Computed values

LaPd₂Si₂ [I4/mmm] | r2SCAN | volume-specific absorption cross-section σ_abs/V of a small sphere in H₂O (400–700 nm) 26 μm²/μm³ | volume-specific absorption cross-section σ_abs/V of a small sphere in H₂O (700–1350 nm) 6.7 μm²/μm³
orthorhombic PbZrO₃ (100) on top of orthorhombic LaInO₃ (001) | r2SCAN+rVV10 with HSE06 band edges | hole barrier from PbZrO₃ into LaInO₃ 1.36 eV | electron barrier from LaInO₃ into PbZrO₃ 0.54 eV
bromellite (beryllia), pair made of a beryllium vacancy and lithium replacing beryllium | HSE06 (remark: Li_Be–v_Be(+1) can rearrange into a lower defect; Li_Be–v_Be can rearrange into a lower defect) | (0/+1) thermodynamic transition level above the valence band edge 0.40 eV | (0/+1) thermodynamic transition level below the conduction band edge 9.18 eV
Sr2PtTiO6 [P21/c] | r2SCAN | first-order pressure coefficient of the electronic gap 17.5 meV/GPa | calculated band gap volume deformation potential -3.30 eV | calculated slope of the minimum direct gap vs. ln(V/V0) -3.28 eV | bulk modulus −V(∂P/∂V) 188 GPa
CaFeTi2O6 [P42/nmc] | r2SCAN+U | energy above the hull (EAH) 11 meV per atom | ρ 4.49 g/cm³
HfZrVTe6 [Cm], spins alternating (010) planes | r2SCAN+D3(BJ) | total magnetic moment per atom 0.0 μB per atom
Ga₂MgO₆Sn [R3] | r2SCAN | a 5.119 angstrom | lattice parameter c 13.75 angstrom | ρ 6.041 g/cm³ | average nearest-neighbor distance ⟨dNN⟩ 1.947 angstrom
Sc5CoIn4 [P4/mmm] | r2SCAN | magnetisation μ0M 0.009 T | spin polarization of the density of states at the Fermi level 28 %
CuGaNiSc [F4̄3m] | r2SCAN | L* 77 | a* (CIELAB colour) 2 | b* (CIELAB color) 15 | CIELAB chroma C* 15
α-molybdic oxide, nitrogen replacing oxygen, 4c site at fractional coordinates (0.23, 0.25, 0.03), chemical potentials from the compound's predicted decomposition products | r2SCAN+rVV10 with HSE06 band edges (remark: further charges may be stable) | formation energy at the VBM for charge state +3 -0.55 eV | formation energy at the VBM for charge state +2 0.95 eV | formation energy at the VBM for charge state +1 2.53 eV | formation energy at the VBM for charge state -1 6.65 eV
F₈PdZr [P2₁] | r2SCAN+rVV10 | enthalpy of formation -2.6 eV atom⁻¹
Co3(P2O7)2 [P21/c] | r2SCAN+U | hole effective mass along the a axis 1.1 m_e | effective hole mass parallel to b 32 m_e
a-ZrO₂–crystalline MoZrC₂ interface | r2SCAN with HSE06 band edges (remark: a learned potential made the glass; doubtful) | EF − Ev at the interface 3.643 eV
nickel(II) thiocyanate (Ni(SCN)₂) [C2/m], T/K = 300 | r2SCAN+rVV10 | median speed of the phonons responsible for heat conduction along the easiest heat-flow direction 5.0 km/s
Br₉Rb₃V₂ [P6₃/mmc] | r2SCAN+U+rVV10 shifted to the HSE06 gap | refractive index in the long-wavelength limit 1.89 | high-frequency relative permittivity 3.59 | index of refraction at 589 nm 1.98 | optical birefringence (λ → ∞) 0.007 | double refraction for 589 nm light 0.011 | E_onset (direct absorption, α = 1/μm) 2.47 eV
GaNa₃P₄Sr₃ [P6₃mc], T/K = 600 | r2SCAN+rVV10 | phonon thermal conductivity in the a direction inside one 100 nm grain 0.73 W/mK | κL ∥ b (within one 100 nm grain) 0.73 W/mK | c-axis lattice thermal conductivity of a single 100 nm grain 0.79 W/mK